Simulation summary

PtRu2Ni (space group P-6m2, hexagonal) by PET-OMat-S (machine-learned potential) => volume of the conventional unit cell 54.50 Å³, number of formula units Z 1
BaSrScSbO6 (space group Cm, monoclinic) by hybrid DFT (HSE06) => conventional cell volume 268.3 Å³, number of atoms in the cell 20
Ir5PtBe4 (space group P4/mmm, tetragonal) by DFT (r2SCAN) => unit-cell volume 115.5 Å³, number of atoms in the cell 10
NiBe3 (space group Pm-3m, cubic) by DFT (r2SCAN) => volume of the conventional unit cell (4 atoms) 33.52 Å³
wurtzite InSb by PET-OMAD-S (machine-learned potential) => cell volume (Z = 2) 138.4 Å³, volume per atom 34.60 Å³
AlB2-type TaB2 (space group P6/mmm, hexagonal) by DFT (r2SCAN) => unit cell volume 27.34 Å³, number of atoms in the cell 3
Ti3W4Si4N13 (space group P-3m1, trigonal) by DFT (r2SCAN) => volume of the unit cell (24 atoms) 246.2 Å³
Ti3C2N (space group I4/mmm, tetragonal) by DFT (r2SCAN) => cell volume 118.8 Å³, number of formula units Z 2
LuSi2TaO8 (space group I-4m2) by DFT (PBE) => unit-cell volume (Z = 2) 265.0 Å³
Pd5PtAg2 (space group Immm, orthorhombic) by DFT (PBEsol) => unit cell volume (Z = 2) 240.3 Å³, volume per atom 15.02 Å³
Mg2WPt3 (space group P4/mmm, tetragonal) by MACE-MPA-0 (machine-learned potential) => unit-cell volume (Z = 1) 93.87 Å³
Pb3Te2Br2 (space group R-3m, rhombohedral) by r²SCAN+rVV10 => conventional cell volume (hexagonal axes, Z = 3) 727.0 Å³